Within the study of doping limits (r²SCAN, against HSE06's band edges), Cd1 Ga4 P4 S1 (R3m, no. 160) is found to have an n-type doping limit below the conduction band minimum of 0.431 eV and a p-type Fermi-level pinning energy above the valence-band maximum of 0.14 eV.
cubic perovskite barium tin oxide was studied in the study of doping limits (r²SCAN, against HSE06's band edges), where its n-type doping limit below the conduction band minimum equals -1.69 eV and its p-type Fermi-level pinning energy above the valence-band maximum equals 0.80 eV.